Simulation summary

compound, space group, method, result
Al3Ni4Ti2, R-3m, DFT-PBE, unit cell volume (hexagonal axes) 371.0 Å³; number of formula units Z 3; volume per atom 13.74 Å³
Cd2MgO3, Immm, MACE-MPA-0 (machine-learned potential), volume of the conventional unit cell 148.1 Å³; number of atoms in the cell 12
chalcopyrite CdGeAs2, I-42d, MACE-MPA-0 (machine-learned potential), unit cell volume 421.3 Å³; number of atoms in the cell 16
FeB2, P6/mmm, DFT-r2SCAN, unit-cell volume (3 atoms) 24.36 Å³
ordered Ba0.5Sr0.5MgSi, P4mm, DFT-r2SCAN, cell volume 162.8 Å³; number of atoms in the cell 6
Pb5S4Se, R3m, revPBE0, volume of the conventional unit cell (hexagonal axes) 942.4 Å³; number of formula units Z 3
CoPt6Si7, P4/mmm, DFT-HSE06, cell volume 191.1 Å³; number of atoms in the cell 14
Ga3Fe, P4_2/mnm, vdW-DF-cx, volume of the conventional unit cell 253.3 Å³; number of atoms in the cell 16; volume per atom 15.83 Å³
Zn2Cu2Ca, I4/mmm, AM05, unit cell volume (Z = 2) 169.7 Å³
Pd2AsTe, P-6m2, BLYP, unit cell volume 87.10 Å³; number of atoms in the cell 4
IrAl3O6, R3, DFT-r2SCAN, "conventional cell volume (hexagonal axes, Z = 3) 274.5 Å³"
Sc3Ti5N8, R-3m, DFT-r2SCAN, unit-cell volume (hexagonal axes) 483.8 Å³; number of atoms in the cell 48
ZnCdMg2Te4, Cm, r2SCAN+rVV10, cell volume V 516.5 Å³; number of formula units Z 2
Sn2RbCl5, I4/mcm, r2SCAN+rVV10, cell volume 896.6 Å³; number of formula units Z 4; volume per atom 28.02 Å³
Nb3ZrO8, Pmm2, SevenNet-0 (machine-learned potential), unit cell volume (Z = 1) 233.4 Å³; volume per atom 19.45 Å³
Nb2NaKS6, Cm, DFT-PBEsol, cell volume V 443.1 Å³; number of formula units Z 2